When AgCuZrS3 (Cmcm) is calculated with PBEsol, the volume of the conventional unit cell (Z = 4) is 422.8 Å³.
We ran PBEsol on Al₃Ta₃N₈ (Pm) and found that its volume of the conventional unit cell (Z = 1) is 185.8 Å³.
When NbReS2Se2 (P-6m2) is calculated with LDA, the volume of the conventional unit cell is 111.8 Å³ and the number of atoms in the cell is 6.
We ran PBEsol on CsKMgPb (P2₁/m) and found that its volume of the conventional unit cell (8 atoms) is 341.9 Å³.
We ran r2SCAN on InGa₂Al₂As₅ (Cm) and found that its volume of the conventional unit cell is 477.0 Å³, its number of formula units Z is 2 and its volume per atom is 23.85 Å³.
We ran r2SCAN on Cu3Au2O6 (C2) and found that its volume of the conventional unit cell (44 atoms) is 551.8 Å³.
When V₅CrMn₆ (Immm) is calculated with r2SCAN, the volume of the conventional unit cell (24 atoms) is 323.0 Å³.
We ran r²SCAN+D3(BJ) on Bi4Se3Te3 (Cm) and found that its volume of the conventional unit cell is 638.0 Å³, its number of atoms in the cell is 20 and its volume per atom is 31.90 Å³.
We ran r²SCAN+SOC on PtCu₃ (C2/m) and found that its volume of the conventional unit cell is 100.5 Å³, its number of atoms in the cell is 8 and its volume per atom is 12.56 Å³.
When α-strontium metatantalate is calculated with HSE06, the volume of the conventional unit cell (Z = 4) is 474.8 Å³.
We ran SevenNet-l3i5 (machine-learned potential) on Hf₆PdGa₂ (P6̄2m) and found that its volume of the conventional unit cell (9 atoms) is 181.2 Å³ and its volume per atom is 20.13 Å³.
When Cd6SeS3Te2 (C2) is calculated with SevenNet-l3i5+D3(BJ) (machine-learned potential), the volume of the conventional unit cell is 689.3 Å³, the number of formula units Z is 2 and the volume per atom is 28.72 Å³.
When V₂InC (P6₃/mmc) is calculated with PBEsol, the volume of the conventional unit cell (Z = 2) is 103.8 Å³.
We ran SCAN on Mn2Co3Ge (P-3m1) and found that its volume of the conventional unit cell (6 atoms) is 68.11 Å³ and its volume per atom is 11.35 Å³.
We ran PBEsol on LaPd6Pb (P4/mmm) and found that its volume of the conventional unit cell is 137.7 Å³ and its number of atoms in the cell is 8.
We ran PBEsol on Cu₂Co₂PtMn (P4/mmm) and found that its volume of the conventional unit cell (Z = 1) is 72.11 Å³ and its volume per atom is 12.02 Å³.